At the rev-vdW-DF2 level, Cs2RbKH4 (P4/mmm) (remark: doubtful: the cell and its end members may not have kept one structure) shows an energy relative to the composition-weighted average of Rb3KH4 and Cs3KH4 in their Pm-3m forms of 20.41 meV/atom.